MnMo$_2$B$_2$ (space group P4/mbm, no. 127) by DFT-PBE => unit-cell volume (10 atoms) 106.1 Å³